First-principles data

1. orthorhombic InMgScZn in Pmmm: OFR2 conventional cell volume (4 atoms) 78.00 Å³
2. inverse Heusler CoFe2Ge: PBEsol volume of the conventional unit cell (16 atoms) 178.7 Å³, volume per atom 11.17 Å³
3. tetragonal AuBaKTe in P4/nmm: r2SCAN volume of the conventional unit cell (Z = 2) 282.1 Å³
4. Zr5NiBi3 in P63/mcm: r2SCAN unit cell volume 392.8 Å³, number of atoms in the cell 18
5. cubic BrCs2I in Fm-3m: r2SCAN unit-cell volume (16 atoms) 722.0 Å³, volume per atom 45.12 Å³
6. tetragonal GePb14Sn in P-4m2: LDA unit cell volume 575.5 Å³, number of atoms in the cell 16, volume per atom 35.97 Å³
7. cubic diamond (C): MACE-MPA-0 (machine-learned potential) unit cell volume (8 atoms) 45.80 Å³, volume per atom 5.725 Å³
8. orthorhombic CTa3 in Cmcm: PET-OMat-S (machine-learned potential) unit cell volume (16 atoms) 233.4 Å³